1. CdAg2GeTe3Se (Cm): r2SCAN+rVV10 hole effective mass at 16° from the normal to the bc plane 0.20 m₀, hole eff. mass (16° from c) 0.78 m₀, hole mass along the b-axis 1.8 m₀
2. ditellurium bromide (Pnma): r2SCAN+rVV10 hole mass along the b-axis 0.25 m₀, hole effective mass along [100] 0.30 m₀